According to r2SCAN+rVV10, barium strontium thorium nitride (BaSrTh2N4) (P-6m2, #187) has a density ρ of 8.24 g/cm³, an E_hull (compound itself excluded from the hull) of 12 meV/atom and an atomization energy per atom of 6.04 eV/atom.
At the r2SCAN+U level, FeOF (P4/mbm) shows a density ρ of 3.64 g/cm³. When FeOF (rutile, P42/mnm) is measured, the density is 4.53 g/cm³ (directly observed density).
At the r2SCAN level, Zr2TiNi9 (R-3m) shows a density ρ of 8.51 g/cm³, an E_hull (compound itself excluded from the hull) of 18 meV/atom, an atomization energy per atom of 5.26 eV/atom and an electronic DOS g(E_F) of 0.32 per eV per atom.
At the r2SCAN+rVV10 level, Na4ClF5 (R-3m) shows a density ρ of 2.77 g/cm³, an E_hull (compound itself excluded from the hull) of 27 meV/atom and an atomization energy per atom of 3.51 eV/atom.
At the r2SCAN+U level, double perovskite RuCoY2O6 shows a density ρ of 6.30 g/cm³ and an E_hull (compound itself excluded from the hull) of 9 meV/atom.
According to r2SCAN, barium iridium hydride (Ba2IrH) (P3m1, #156) has a density ρ of 5.94 g/cm³, an atomization energy per atom of 3.66 eV/atom and an electronic DOS g(E_F) of 0.33 per eV per atom.
At the r2SCAN level, BaB2C2 (I4/mcm) (no spin) shows a density ρ of 4.57 g/cm³ and an atomization energy per atom of 6.23 eV/atom.
At the r2SCAN+D4 level, LiCH3S (P2_1/m, #11) shows a density ρ of 1.12 g/cm³ and an E_hull (compound itself excluded from the hull) of 88 meV/atom.
At the LAK level, sodium barium phosphide (Na4BaP2) (R-3m, #166) shows a density ρ of 2.75 g/cm³ and an E_hull (compound itself excluded from the hull) of 12 meV/atom.
According to r2SCAN+U, barium cobalt oxide (Ba2Co2O5) (C2/c, #15) has a density ρ of 5.51 g/cm³.
At the r2SCAN+rVV10 level, rubidium potassium bismuth bromide (Rb2KBiBr6) (I4/m, #87) shows a density ρ of 3.89 g/cm³, an E_hull (compound itself excluded from the hull) of 36 meV/atom and an atomization energy per atom of 2.93 eV/atom.
At the r2SCAN+rVV10 level, TlNO2 (Amm2) shows a density ρ of 6.44 g/cm³, an E_hull (compound itself excluded from the hull) of 165 meV/atom and an atomization energy per atom of 3.67 eV/atom. In the lab, TlNO2 (CsCl type, Pm-3m) shows a density of 5.7 g/cm³ (single crystal, displacement in xylene).
According to r2SCAN, Mg5Ag intermetallic (Pmmn, #59) has a density ρ of 3.08 g/cm³, an E_hull (compound itself excluded from the hull) of 30 meV/atom, an atomization energy per atom of 1.97 eV/atom and an electronic DOS g(E_F) of 0.28 per eV per atom.
At the r2SCAN level, RbHTeO3 (P-1, #2) shows a density ρ of 4.23 g/cm³, an E_hull (compound itself excluded from the hull) of 4 meV/atom and an atomization energy per atom of 3.67 eV/atom.
According to r2SCAN, LiRbTeS3O12 (P6_3, #173) has a density ρ of 3.13 g/cm³ and an atomization energy per atom of 4.15 eV/atom.
At the r2SCAN level, PbICl (Pnma, #62) shows a density ρ of 6.27 g/cm³, an E_hull (compound itself excluded from the hull) of 15 meV/atom and an atomization energy per atom of 2.86 eV/atom.